TeSe$_{5}$ in C2, evaluated at temperature T = 300 K by r2SCAN+rVV10 => median speed of heat-carrying phonons along the lowest-κ direction 0.99 km s⁻¹, median τ of heat-carrying phonons along the direction of lowest κ 7.9 ps
Al17O21N3 in P1, interstitial N by r2SCAN with HSE06 band edges (remark: further charges may be stable) => number of unpaired electrons in the +3 charge state 0.00, number of unpaired electrons in the +2 charge state 1, number of unpaired electrons in the +1 charge state 0.00, number of unpaired electrons in the 0 charge state 1, number of unpaired electrons in the -1 charge state 0.00, number of unpaired electrons in the -3 charge state 0.00
KU$_{2}$Se$_{6}$ in Immm, (011) surface, top layer Se, then U by r2SCAN+rVV10 => surface energy σ 0.55 J/m2
SrVAsO$_{6}$ in P312, at the lattice parameters of BaVAsO$_{6}$ by DFT-HSE06 => theoretical lowest direct bandgap 3.203 eV
Magnéli phase V$_{7}$O$_{13}$ by DFT-HSE06 => minimum electron effective mass m*$_{e}$,min over all directions 1.7 m0, largest principal electron effective mass 33 m0, electron DOS mass m$_{de}$ 3.0 m0, N$_{c}$ at 300 K 1.3e+20 cm⁻³, m$_{h}$* 2.7 m0, m$_{h}$* in the lightest direction 1.4 m0
Sr$_{3}$As$_{4}$ in Fdd2, N-on-As substitution, on the 16b lattice site at 0.09, 0.33, 0.48 by r2SCAN+rVV10 with HSE06 band edges => (1+/0) charge transition level above the VBM 0.23 eV, (1+/0) charge transition level below the CBM 0.91 eV
Cu2AlBS4 in I-4, -0.8% biaxial strain in the (001) plane by HISS => lowest zone-center optical phonon frequency (negative if imaginary) 92.89 cm-1
La$_{2}$SeS$_{2}$ in Immm by r2SCAN+rVV10 shifted to the HSE06 gap => direct absorption onset at α = 1 μm⁻¹ 3.29 eV, theoretical optical absorption onset relative to E$_{g}$ 0.31 eV, direct absorption onset at α = 10 μm⁻¹ 3.53 eV, direct-transition absorption coefficient α(589 nm) 0.00 per μm, ideal PCE at 0.5 μm absorber thickness (direct transitions only) 2.1 %
a-Si$_{0.56}$Zr$_{0.24}$Al$_{0.2}$O$_{0.76}$N$_{0.76}$ by r2SCAN+rVV10 (remark: a learned potential made the glass; this method failed its lab check; its conductivities tend to be low) => AF thermal conductivity at 100 K 0.422 W/m-K, AF thermal conductivity at 150 K 0.637 W/m-K, AF thermal conductivity at 200 K 0.798 W/m-K, AF thermal conductivity at 250 K 0.919 W/m-K, AF thermal conductivity at 400 K 1.13 W/m-K, AF thermal conductivity at 500 K 1.21 W/m-K
Zr$_{6}$CuO in P$\bar{1}$ by DFT-r2SCAN => 450 nm reflectance 54 %, 550 nm reflectance 54 %, 633 nm reflectance 56 %, 650 nm reflectance 56 %
Ag$_{6}$SnTe$_{4}$ in Fmm2 by r2SCAN+rVV10 => silver 4d density of states at the Fermi energy per eV per silver atom 0.002, tin 5s density of states at the Fermi energy per eV per tin atom 0.004, tin 5p density of states at the Fermi energy per eV per tin atom 0.004, tellurium 5s density of states at the Fermi energy per eV per tellurium atom 0.001, tellurium 5p density of states at the Fermi energy per eV per tellurium atom 0.011
columbite CaNb$_{2}$O$_{6}$ by r2SCAN+U, scaled to measurement => E$_{em}$(Mn²⁺) from r²SCAN+U 1.98 eV
dipotassium rhodizonate (KC$_{3}$O$_{3}$), negative charge carriers (e⁻) by HSE06 + SOC => S (600 K, doping 1e+18 cm⁻³) -761 μV/K, S (600 K, doping 1e+19 cm⁻³) -563 μV/K, S (600 K, doping 1e+20 cm⁻³) -365 μV/K, S (600 K, doping 1e+21 cm⁻³) -168 μV/K
VW$_{3}$B$_{4}$ in Pmm2 by DFT-r2SCAN => electric field gradient V$_{zz}$ at V -1.02 ×10²¹ V/m², (V$_{xx}$ − V$_{yy}$)/V$_{zz}$ at the V site 0.40, unsigned quadrupole coupling constant (QCC) of V 1.28 MHz, highest-frequency V NQR line 0.270 MHz
α-SrSiO3 in C2/c, +1.6% biaxial strain in the (100) plane, other dimensions held by DFT-r2SCAN => lowest zone-center optical phonon frequency (negative if imaginary) 83.94 cm-1
La$_{4}$Mg$_{3}$Ga in P4/mmm by DFT-r2SCAN => elastic modulus c$_{11}$ 47.7 GPa, elastic modulus c$_{12}$ 36.0 GPa, elastic modulus c$_{13}$ 31.0 GPa, elastic modulus c$_{33}$ 44.3 GPa, elastic modulus c$_{44}$ 34.7 GPa, elastic modulus c$_{66}$ 35.8 GPa